DFT results

CrIr (Pmma, No. 51), (100) facet, 10.4-Å-thick slab | rMS-RPBEl (remark: doubtful: it includes the strain energy of another functional's geometry) | surface energy: 2.74 J/m2
L21 FeRu₂Si, (111) facet | r2SCAN meta-GGA | surface energy: 3.00 J/m2